Computed values

- RbCoNpN$_3$ (space group P$\bar{1}$): r²SCAN spacing between the uppermost valence band and the next one of like spin 0.30 eV
- monoclinic RbAgCuF6 (space group C2, No. 5): r²SCAN spacing between the uppermost valence band and the next one of like spin 0.29 eV
- Na4VS4 (space group I-42m): r²SCAN+rVV10 spacing between the uppermost valence band and the next one of like spin 1.49 eV
- NaMgMnBr$_5$ (space group C2/c): r²SCAN+U+rVV10 spacing between the uppermost valence band and the next one of like spin 0.00 eV
- LiAc$_2$FeO$_6$ (space group Fm$\bar{3}$m): r²SCAN+U spacing between the uppermost valence band and the next one of like spin 0.00 eV
- Cu$_2$FeInS$_4$ (space group I$\bar{4}$2m): r²SCAN spacing between the uppermost valence band and the next one of like spin 0.07 eV
- Gd2H2I3Cl (space group P3m1): r²SCAN+rVV10 spacing between the uppermost valence band and the next one of like spin 0.05 eV
- FeAl2S4 (space group I-4): r²SCAN spacing between the uppermost valence band and the next one of like spin 1.13 eV
- RaCuFeF$_7$ (space group C2): r²SCAN+U spacing between the uppermost valence band and the next one of like spin 0.00 eV
- CrPaO$_4$ (space group Pbcn): r²SCAN+U spacing between the uppermost valence band and the next one of like spin 0.00 eV
- K$_3$Tb$_3$PaS$_8$ (space group R$\bar{3}$m): r²SCAN+rVV10 spacing between the uppermost valence band and the next one of like spin 2.31 eV, absolute VBM↑–VBM↓ separation 2.27 eV
- Li$_3$Pa$_2$PuSe$_6$ (space group C2/m): r²SCAN spacing between the uppermost valence band and the next one of like spin 0.00 eV
- SrCo(PO4)2 (space group C2/m): r²SCAN+U spacing between the uppermost valence band and the next one of like spin 0.03 eV
- Li$_2$Ni$_3$(P$_2$O$_7$)$_2$ (space group P2$_1$/c): r²SCAN+U spacing between the uppermost valence band and the next one of like spin 0.02 eV
- Rb2TcBr5Cl (space group I4mm): r²SCAN+rVV10 spacing between the uppermost valence band and the next one of like spin 0.00 eV
- ushkovite (MgFe$_2$(PO$_4$)$_2$(OH)$_2$·8H$_2$O): r²SCAN+U spacing between the uppermost valence band and the next one of like spin 0.01 eV